DFT (r2SCAN) run on RbPuO(PO4) (C2/c) finished: Pu magnetic moment = 3.45 μB
DFT (r2SCAN) run on trigonal Ag₂Ba₃Pt₂Zn₄ (P3̄m1) finished: ω_p = 3.82 eV, r.m.s. Fermi speed = 6.52 ×10⁵ m/s, ρ·λ = 24.1 ×10⁻¹⁶ Ω m², plasma frequency along the direction where it is lowest = 2.79 eV, largest intraband plasma frequency = 4.25 eV, ρλ product along the best axis = 19.4 ×10⁻¹⁶ Ω m²
DFT (PBEsol) run on monoclinic ordered HfTe₀.₂₅Se₀.₇₅ (C2) finished: atomic volume = 19.9 Å³ per atom
DD-RSH-CAM run on monoclinic CdP₄ (cadmium tetraphosphide) (P2₁/c), Ge-for-P substitution, Wyck. 4e, frac. coords [0.4, 0.6, 0.1] finished: (-/0) thermodynamic transition level above the valence band edge = 0.00 eV, (-/0) thermodynamic transition level below the conduction band edge = 0.98 eV
HISS run on tetragonal CuNiZr₄(100) surface (I422), 13.1 Å slab finished: workfunction = 3.10 eV
r2SCAN+rVV10 run on rhombohedral Rb₃SbSeTe₃ (R3m) finished: ΔH_f = -0.86 eV per atom
DFT (r2SCAN) run on monoclinic Ba₂CuGaS₄ (P2₁/m) finished: m*_h,b = 0.61 m₀, effective mass of holes at 9° to the c-axis = 3.9 m₀, hole effective mass at 9 degrees from the direction perpendicular to the bc plane = 5.6 m₀
r2SCAN+rVV10 shifted to the HSE06 gap run on RbNpH2Br8 (P-1) finished: theoretical absorption onset relative to the band gap = 0.52 eV, direct absorption edge (α = 10 μm⁻¹) = 2.49 eV, α_dir(589 nm) = 0.54 per μm, theoretical maximum power conversion efficiency of a 0.5 μm thick solar cell from direct absorption = 16.1 %